First-principles data

With DFT-HSE06, we obtain for PbFeIO₆ (No. 149) a calculated least direct gap of 2.86 eV and a calculated band gap with spin-orbit coupling of 2.67 eV.
With DFT-r2SCAN, we obtain for the Y-Mg-Pd compound YMg₃Pd₁₂ (No. 123) a mean interband ε2 from 800 to 2500 nm of 31.
With DFT-r2SCAN, we obtain for Ca₅S₄Se (No. 12) a formation energy of -2.43 eV per atom.
Calculations on copper rhodium chloride (CuRhCl₄) (No. 2) with r²SCAN+rVV10 yield an electrons per atom (filled shells, Cu 3d) of 9.7, a band centre from the valence band top (filled shells, Cu 3d) of -0.99 eV, an electrons per atom (filled shells, Rh 4d) of 7.7, a band centre from the valence band top (filled shells, Rh 4d) of -2.81 eV, an electrons per atom (filled shells, Cl 3p) of 5.4 and a band centre from the valence band top (filled shells, Cl 3p) of -4.03 eV.
With PET-OMat-S (machine-learned potential), we obtain for the Pt-Al-In compound Pt₂AlIn₂ (No. 8) a volume of 19.5 Å³ per atom.
Calculations on Dy2O3 (Ia-3) with DFT-r2SCAN yield a bulk over shear modulus of 2.31, a longitudinal sound speed of 5.44 km/s, a transverse sound speed of 2.85 km/s, a mean sound speed of 3.19 km/s, a Debye temperature of 386 K and a minimum lattice thermal conductivity of 1.0 W/(m K). In the lab, Dy2O3 (Ia-3) shows a longitudinal speed of sound of 5.382 km/s (Mn2O3 type, polycrystal, 298 K, resonance), a transverse speed of sound of 2.809 km/s (Mn2O3 type, polycrystal, 298 K, resonance) and a Debye temperature of 377.9 K (Mn2O3 type, polycrystal, 298 K, from elastic constants).
With DFT-PBEsol, we obtain for LaLuY2O6 (Pm) a bulk modulus of 141 GPa.
With DFT-HSE06, we obtain for C15 TiCo₂ (+3% (110) biaxial strain, out-of-plane dimension fixed) a density of states within about 0.2 eV of the Fermi level of 0.900 states/eV per atom, an energy relative to the unstrained cell of 27.41 meV/atom and a mean in-plane stress, positive in tension of 12.55 GPa.
Calculations on cesium silver selenide (CsAgSe) (No. 63) with r²SCAN+rVV10 shifted to the HSE06 gap yield a refractive index at 589 nm (along a) of 1.93, a refractive index at 589 nm (along b) of 2.29 and a refractive index at 589 nm (along c) of 2.40.
Calculations on a (100) slab of CuAsSe₂ (No. 33) (film thickness 11.4 Å) with DFT (LDA) (remark: doubtful: it includes the strain energy of another functional's geometry) yield a surface energy of 0.33 J/m².
With DFT-r2SCAN, we obtain for sodium cadmium vanadium oxide (NaCdVO₄) (No. 63) a shear modulus of 35.8 GPa, a Young's modulus of 95.0 GPa, a Poisson ratio of 0.33, a density of 4.44 g/cm³, a hydrostatic bulk modulus of 90.7 GPa and a universal anisotropy index of 0.33.
With DFT-r2SCAN, we obtain for B11 TiAg (P4/nmm) a colour CIELAB (L*) of 84, a colour CIELAB (a*) of -4, a colour CIELAB (b*) of 12 and a colour CIELAB (C*) of 13.
Calculations on holes in BaO (P63/mmc) with r²SCAN+SOC yield a highest power factor over relaxation time (300 K) of 22 ×10¹⁰ W/(m K² s), a highest power factor over relaxation time (600 K) of 55 ×10¹⁰ W/(m K² s) and a highest power factor over relaxation time (900 K) of 79 ×10¹⁰ W/(m K² s).
Calculations on CrMoF6 (R-3) (at 600 K) with r²SCAN+U yield a frequency below which heat is carried in 100 nm grains (50%) of 74 cm-1 and a frequency below which heat is carried in 100 nm grains (90%) of 248 cm-1.
With r²SCAN+rVV10 shifted to the HSE06 gap, we obtain for Ca3PbBr6Cl2 (C2/m) a refractive index at 589 nm (at 24° from c) of 1.90, a refractive index at 589 nm (at 20° from a) of 1.95 and a refractive index at 589 nm (along b) of 1.95.
Calculations on B₄PAs₂Sb (No. 25) with GFN1-xTB (tight binding) yield a shear modulus (Hill average) of 116.9 GPa, a Young's modulus (Hill average) of 278.2 GPa, a Poisson's ratio (Hill average) of 0.190, a Vickers hardness (empirical estimate) of 17.65 GPa, a longitudinal speed of sound in a polycrystal of 7.581 km/s and a transverse speed of sound in a polycrystal of 4.690 km/s.